{"formula": "PaLi₂Cl₆", "sg": "#136", "xc": "r2SCAN", "Li-site Vzz [×10²¹ V/m²]": -0.017, "EFG asymmetry (Li)": 0.74, "absolute value of the nuclear quadrupole coupling constant of lithium [MHz]": 0.016, "highest zero-field quadrupole resonance frequency of the Li nuclei [MHz]": 0.009}
{"formula": "Ta2NbAu", "sg": "P4/mmm", "xc": "r2SCAN", "wavenumber of the lowest-lying optical phonon at the Brillouin zone centre (negative if imaginary) [cm-1]": 102.6}
{"formula": "AlIrCaSi₂", "sg": "#119", "xc": "r2SCAN", "unscreened plasma energy of the conduction electrons [eV]": 4.11, "minimum Drude plasma frequency over polarization directions [eV]": 3.18, "lowest bulk plasmon energy [eV]": 17.49, "αs (opaque sample) [%]": 48, "visible light transmittance of a 10 nm film [%]": 25, "width of the photon-energy range with hyperbolic dispersion [eV]": 0.00}
{"formula": "PdMnSr₄O₈", "sg": "#65", "xc": "r²SCAN+U", "mean Sr Bader volume [Å³]": 16.1, "mean Mn Bader volume [Å³]": 6.5, "mean Pd Bader volume [Å³]": 10.2, "mean O Bader volume [Å³]": 13.2}